Calculated properties

Calculations on CuLa<sub>2</sub>RbSe<sub>4</sub> (space group Cmcm, #63) with r²SCAN+rVV10 yield a calculated E<sub>gap</sub> of 1.18 eV.
With r²SCAN+U, we obtain for V<sub>2</sub>Cu<sub>2</sub>CaO<sub>8</sub> (space group P2<sub>1</sub>/c, #14) a calculated E<sub>gap</sub> of 1.96 eV.